Calculated properties

Compound, Space group, Method, Energy above hull [meV/atom], Density [g/cm³]
W2Cs3OCl10, "I4/mmm, tetragonal", r²SCAN+U+rVV10, 19, 3.94